Computed values

compound	space group	system	method	mean isomer shift against CaSnO3 or SnO2 [mm/s]
LaCoSn3	I4mm	119Sn Mössbauer spectrum	r²SCAN	2.07
Sn₂I₃Cl	C2/m	119Sn Mössbauer resonance	r2SCAN+rVV10	4.06